With r²SCAN, we obtain for Ca$_2$Au$_3$Zn$_5$ intermetallic (P$\bar{4}$m2) an E$_f$ of -0.41 eV/atom.
Calculations on CrCo$_2$ intermetallic (Cmcm) with r²SCAN (remark: doubtful: a missing or small moment may come from starting with too little spin, or none) yield an E$_f$ of 0.30 eV/atom.
With r2SCAN+rVV10, we obtain for Rb$_3$GdI$_6$ (rubidium gadolinium iodide) (C2) an E$_f$ of -1.64 eV/atom.
With r²SCAN, we obtain for LiSr$_2$Mg$_2$AlN$_4$ (P2$_1$/c) an E$_f$ of -0.97 eV/atom.
Calculations on HfRuN$_2$ (hafnium ruthenium nitride) (Pmma) with PET-OMAD-S (machine-learned potential) yield an E$_f$ of -0.70 eV/atom.
With r2SCAN+D3(BJ), we obtain for Cu$_2$ZnCdV$_2$O$_8$ (C2/m) an E$_f$ of -1.81 eV/atom.
Calculations on K4Li4SeSTe2 (I4mm) with r²SCAN yield an E$_f$ of -1.32 eV/atom.
Calculations on Y$_2$IrGe$_6$ (yttrium iridium germanide) (Cmce) with r²SCAN yield an E$_f$ of -0.63 eV/atom.
Calculations on Mg2FePtO6 (R3) with HSE yield an E$_f$ of -1.63 eV/atom.
Calculations on MoPdPt intermetallic (Pnma) with r²SCAN yield an E$_f$ of -0.25 eV/atom.
With r²SCAN, we obtain for CaCd2ZnO4 (P2/m) an E$_f$ of -1.78 eV/atom.
With PET-OMat-S (machine-learned potential), we obtain for In$_6$TeS$_{12}$ (R$\bar{3}$) (remark: doubtful: it relaxed to a cell whose proportions differ from the given one's by over 8%) an E$_f$ of -0.28 eV/atom.
With HSE, we obtain for NbWRu2Ni2 (Imm2) an E$_f$ of 0.08 eV/atom.
Calculations on Tl$_2$FeRhO$_6$ (thallium iron rhodium oxide) (R3) with r2SCAN+U yield an E$_f$ of -1.08 eV/atom.
Calculations on HgZn$_2$S$_2$Se (Imm2) with SCAN+rVV10 yield an E$_f$ of -0.65 eV/atom.
Calculations on Ca$_2$LaZn$_2$Si$_2$ (calcium lanthanum zinc silicide) (R$\bar{3}$m) with r2SCAN+rVV10 yield an E$_f$ of -0.54 eV/atom.
Calculations on ferrous oxide (Immm) with r2SCAN+U yield an E$_f$ of -1.41 eV/atom. As measured, FeO (Fm-3m) has a formation enthalpy of -271.9 kJ/mol (298 K).
With r²SCAN, we obtain for Ta2Mo2CoIrRh2 (Pmmm) (2 + 2 superlattice) an E$_f$ of -0.28 eV/atom.
With MACE-MPA-0 (machine-learned potential), we obtain for Pb4HgSe2Te3 (R3m) an E$_f$ of -0.38 eV/atom.
Calculations on Cu$_2$HfSe$_3$ (copper hafnium selenide) (P2$_1$/m) with r2SCAN+rVV10 yield an E$_f$ of -0.81 eV/atom.
With r²SCAN, we obtain for Ba$_2$TiSnS$_6$ (barium titanium tin sulfide) (Fm$\bar{3}$m) an E$_f$ of -1.52 eV/atom.
With r2SCAN+U, we obtain for NiH$_2$F$_6$ (C2/c) an E$_f$ of -1.49 eV/atom.
With GGA-PBEsol, we obtain for HfZr4TiN6 (P4mm) an E$_f$ of -1.90 eV/atom.
With HSE, we obtain for Mo$_3$Rh$_2$Pt intermetallic (P$\bar{6}$m2) an E$_f$ of -0.10 eV/atom.
With r²SCAN, we obtain for Sr$_3$Au$_4$In$_2$Ga$_2$ intermetallic (P$\bar{3}$m1) an E$_f$ of -0.63 eV/atom.
Calculations on Ta5Cd2C3 (R-3m) with PET-OMAD-S (machine-learned potential) yield an E$_f$ of -0.44 eV/atom.
With r²SCAN, we obtain for Mg$_6$Ni$_{16}$As$_7$ (magnesium nickel arsenide) (Fm$\bar{3}$m) an E$_f$ of -0.34 eV/atom.
With r2SCAN+rVV10, we obtain for SbBr5Cl6 (P-1) an E$_f$ of -0.48 eV/atom.
With r²SCAN, we obtain for Cu$_6$Ga$_2$Al intermetallic (C2/m) an E$_f$ of -0.10 eV/atom.
With r²SCAN, we obtain for Na$_2$Ba$_4$(O$_2$)$_5$ (C2/m) an E$_f$ of -1.85 eV/atom.
Calculations on LaZn$_3$Ga$_2$ intermetallic (C2/m) with r²SCAN yield an E$_f$ of -0.44 eV/atom.
With r²SCAN, we obtain for Sc$_6$ZrS$_8$ (scandium zirconium sulfide) (Fm$\bar{3}$m) an E$_f$ of -2.12 eV/atom.